Computed values

r²SCAN predicts that Ti$_4$Cu$_3$O$_{12}$ in Im$\bar{3}$ has an interband ε2 (0.5 eV) of 0.00, an interband ε2 (0.75 eV) of 0.00, an interband ε2 (1 eV) of 0.34, an interband ε2 (1.25 eV) of 1.5, an interband ε2 (1.5 eV) of 3.6 and an interband ε2 (2 eV) of 5.3.
r²SCAN predicts that Pd$_4$CaSr$_2$As$_3$ in P$\bar{4}$m2 has an interband ε2 (0.5 eV) of 43, an interband ε2 (0.75 eV) of 22, an interband ε2 (1 eV) of 17, an interband ε2 (1.25 eV) of 11, an interband ε2 (1.5 eV) of 13 and an interband ε2 (2 eV) of 9.6.
r²SCAN gives RhLaSi in P4/nmm an interband ε2 (0.5 eV) of 23, an interband ε2 (0.75 eV) of 46, an interband ε2 (1 eV) of 41, an interband ε2 (1.25 eV) of 28, an interband ε2 (1.5 eV) of 26 and an interband ε2 (2 eV) of 13.
r²SCAN predicts that Co$_2$Y$_3$Si$_7$ in Amm2 has an interband ε2 (3 eV) of 17 and an interband ε2 (5 eV) of 10.
r²SCAN predicts that Sr3Ag3Zn2 in Cmcm has an interband ε2 (3 eV) of 3.9 and an interband ε2 (5 eV) of 2.9.
r2SCAN+rVV10 predicts that GdPo in P$\bar{6}$m2 has an interband ε2 (0.5 eV) of 2.7, an interband ε2 (0.75 eV) of 4.4, an interband ε2 (1 eV) of 7.1, an interband ε2 (1.25 eV) of 7.9, an interband ε2 (1.5 eV) of 9.3 and an interband ε2 (2 eV) of 7.4.
r²SCAN predicts that Sn$_2$AlPd$_8$ in Immm has an interband ε2 (0.5 eV) of 41, an interband ε2 (0.75 eV) of 37, an interband ε2 (1 eV) of 38, an interband ε2 (1.25 eV) of 33, an interband ε2 (1.5 eV) of 25 and an interband ε2 (2 eV) of 18.
r²SCAN gives RhMgLa$_2$Sr in P4/mmm an interband ε2 (0.5 eV) of 49, an interband ε2 (0.75 eV) of 40, an interband ε2 (1 eV) of 32, an interband ε2 (1.25 eV) of 22, an interband ε2 (1.5 eV) of 18 and an interband ε2 (2 eV) of 14.
r²SCAN predicts that Co3Si in Fm-3m has an interband ε2 (0.5 eV) of 3.9, an interband ε2 (0.75 eV) of 6.9, an interband ε2 (1 eV) of 8.1, an interband ε2 (1.25 eV) of 8.8, an interband ε2 (1.5 eV) of 8.8 and an interband ε2 (2 eV) of 23.
r²SCAN gives NbRh5Ga4 in P4/mmm an interband ε2 (3 eV) of 17 and an interband ε2 (5 eV) of 7.5.
r2SCAN+rVV10 gives As8Se3 in R-3m an interband ε2 (0.5 eV) of 22, an interband ε2 (0.75 eV) of 17, an interband ε2 (1 eV) of 17, an interband ε2 (1.25 eV) of 18, an interband ε2 (1.5 eV) of 21 and an interband ε2 (2 eV) of 31.
r²SCAN predicts that AgPd$_6$Rh in P4/mmm has an interband ε2 (3 eV) of 9.9 and an interband ε2 (5 eV) of 4.9.